LiGdP4O12 (C2/c, monoclinic); r2SCAN meta-GGA; highest phonon frequency: 1342 cm-1; highest longitudinal phonon frequency at gamma: 1330 cm-1; mean phonon frequency: 528 cm-1; Debye temperature of the mean phonon frequency: 1012 K; widest phonon gap: 107 cm-1; zero point energy: 98.1 meV/atom
Mn5GaSe8 (F-43m, cubic); r2SCAN meta-GGA; highest phonon frequency: 256 cm-1; mean phonon frequency: 145 cm-1; Debye temperature of the mean phonon frequency: 278 K; widest phonon gap: 10 cm-1; zero point energy: 26.9 meV/atom; isochoric specific heat at 298 K: 0.341 J/(g K)
SnSi2S6 (C2/c); r2SCAN meta-GGA; highest phonon frequency: 587 cm-1; highest longitudinal phonon frequency at gamma: 587 cm-1; mean phonon frequency: 266 cm-1; Debye temperature of the mean phonon frequency: 509 K; widest phonon gap: 55 cm-1; zero point energy: 49.4 meV/atom
MgCrSe2 (P4/mmm); r2SCAN meta-GGA; highest phonon frequency: 299 cm-1; mean phonon frequency: 157 cm-1; Debye temperature of the mean phonon frequency: 301 K; widest phonon gap: 0 cm-1; zero point energy: 29.2 meV/atom; isochoric specific heat at 298 K: 0.404 J/(g K)
Bi2Te3 (R3m, rhombohedral); r2SCAN+rVV10; highest phonon frequency: 147 cm-1; mean phonon frequency: 82 cm-1; Debye temperature of the mean phonon frequency: 157 K; widest phonon gap: 0 cm-1; zero point energy: 15.2 meV/atom; isochoric specific heat at 298 K: 0.153 J/(g K); vs expt.: Bi2Te3 (rhombohedral, R-3m): Debye temperature = 155 K
Mg4Sb2O9 (P-3c1); r2SCAN meta-GGA; highest phonon frequency: 752 cm-1; highest longitudinal phonon frequency at gamma: 752 cm-1; mean phonon frequency: 403 cm-1; Debye temperature of the mean phonon frequency: 773 K; widest phonon gap: 13 cm-1; zero point energy: 75.0 meV/atom
Sr2InRh3O8 (R3m, rhombohedral); r2SCAN meta-GGA; highest phonon frequency: 622 cm-1; highest longitudinal phonon frequency at gamma: 622 cm-1; mean phonon frequency: 340 cm-1; Debye temperature of the mean phonon frequency: 652 K; widest phonon gap: 17 cm-1; zero point energy: 63.2 meV/atom
zinc-blende ZnPo; r2SCAN+rVV10 (remark: may be too low, without LO-TO splitting); highest phonon frequency: 180 cm-1
KTl4I5 (Immm, orthorhombic); r2SCAN+rVV10; highest phonon frequency: 129 cm-1; highest longitudinal phonon frequency at gamma: 129 cm-1; mean phonon frequency: 55 cm-1; Debye temperature of the mean phonon frequency: 106 K; widest phonon gap: 22 cm-1; zero point energy: 10.2 meV/atom
alpha-AgSbS2 (C2/c, monoclinic); r2SCAN meta-GGA; highest phonon frequency: 336 cm-1; highest longitudinal phonon frequency at gamma: 336 cm-1; mean phonon frequency: 159 cm-1; Debye temperature of the mean phonon frequency: 305 K; widest phonon gap: 42 cm-1; zero point energy: 29.5 meV/atom